According to r2SCAN meta-GGA, NaIrAsO6 (P-31c) has a unit cell volume of 220.7 Å³, a number of formula units Z of 2 and a volume per atom of 12.26 Å³.
According to HSE06 hybrid DFT, Sr4SbNBr2 (P21/m) has a unit cell volume of 508.6 Å³ and a number of formula units Z of 2.
According to r2SCAN meta-GGA, Fr3YbF6 (R-3m) has a cell volume (hexagonal axes) of 777.9 Å³, a number of atoms in the cell of 30 and a volume per atom of 25.93 Å³.
At the r2SCAN meta-GGA level, Sr6AgIn (Fmmm) shows a cell volume V of 1397 Å³ and a number of formula units Z of 4.
According to r2SCAN meta-GGA, ZrMnFeRh5 (P4/mmm) has a conventional cell volume (8 atoms) of 114.8 Å³ and a volume per atom of 14.35 Å³.
At the r2SCAN meta-GGA level, Na3LaN (P4/nmm) shows a unit cell volume (Z = 4) of 594.2 Å³.
At the HSE06 hybrid DFT level, SrGaBi2 (P4/mmm) shows a unit cell volume (Z = 1) of 118.4 Å³.
According to r²SCAN+rVV10, Zr4CoPd (P4/mmm) has a cell volume (6 atoms) of 115.0 Å³ and a volume per atom of 19.16 Å³.